Computed values

CHGNet 0.3.0 (machine-learned potential) predicts that Ta3Sn in Pm-3n has a cell volume V (Z = 2) of 151.0 Å³. DFT (PBE) gives SrMg2N2 in P-3m1, no. 164 a conventional cell volume (5 atoms) of 73.39 Å³. DFT (LDA) predicts that MgBeSe2 in P-4m2, no. 115 has a cell volume of 82.66 Å³ and a number of formula units Z of 1. PET-OMat-S (machine-learned potential) predicts that Hf5ZrAuSn in Pmm2, no. 25 has a unit cell volume (8 atoms) of 169.1 Å³. r2SCAN+rVV10 gives silver chromium thiophosphate (AgCrP2S6) in P2/c, no. 13 (remark: not the ground state) a cell volume (20 atoms) of 407.6 Å³. PET-OMAD-S (machine-learned potential) gives PdAlTe4 in C2/m, no. 12 a volume of the unit cell of 301.5 Å³ and a number of atoms in the cell of 12. DFT (PBEsol) predicts that Hf3TiP4 in P3m1, no. 156 has a conventional cell volume of 135.1 Å³ and a number of formula units Z of 1. PBE+D3(BJ) predicts that Cs2CdCl3F in I4mm has a cell volume V of 439.3 Å³ and a number of atoms in the cell of 14. PET-MAD-S 1.6 (machine-learned potential) predicts that Hf3Nb5C7N in Amm2 has a volume of the conventional unit cell (32 atoms) of 371.2 Å³. hybrid DFT (HSE06) gives ZrNbNiSi3 in Amm2, no. 38 a unit cell volume of 185.0 Å³ and a number of formula units Z of 2. DFT (r2SCAN) gives Mo3C2 in R-3c a conventional cell volume (hexagonal axes) of 350.7 Å³ and a number of formula units Z of 6. DFT (r2SCAN) predicts that BaNi2P4 in Cccm, no. 66 has a volume of the conventional unit cell (56 atoms) of 978.3 Å³. DFT (r2SCAN) gives CeNi2Al5 in Immm a unit-cell volume (16 atoms) of 266.1 Å³. DFT (PBE) gives SnGe in P63/mmc a cell volume of 100.1 Å³ and a number of formula units Z of 2. r2SCAN+D3(BJ) gives O in P41212 a volume of the unit cell (8 atoms) of 145.3 Å³. SCAN predicts that Sr2HfRuO6 in I4/m, no. 87 has a volume of the unit cell (20 atoms) of 256.6 Å³. optB86b-vdW predicts that CsRbV2N4 in F-43m, no. 216 has a volume of the conventional unit cell of 574.2 Å³ and a number of atoms in the cell of 32. non-SCC DFTB (tight binding) predicts that silicon dicarbide (SiC2) in P-3m1, no. 164 has a cell volume V (6 atoms) of 55.98 Å³. MACE-MPA-0 (machine-learned potential) gives Ba2TiTaO6 in P4/mmm, no. 123 a unit cell volume (Z = 1) of 138.2 Å³. r2SCAN+rVV10 gives NaCuTe in P63/mmc a volume of the conventional unit cell (6 atoms) of 139.6 Å³. PET-OMat-S (machine-learned potential) gives InGaPSb in Cc, no. 9 a cell volume V of 445.2 Å³, a number of atoms in the cell of 16 and a volume per atom of 27.83 Å³. r2SCAN+rVV10 gives LiOH·H2O in C222_1, no. 20 a cell volume (24 atoms) of 175.7 Å³ and a volume per atom of 7.320 Å³. DFT (r2SCAN) gives Sr4Te3 in C2/m, no. 12 a cell volume V of 580.1 Å³ and a number of formula units Z of 2. r2SCAN+rVV10 gives Co2O(SO4) in I41/amd a unit cell volume of 353.9 Å³ and a number of atoms in the cell of 32.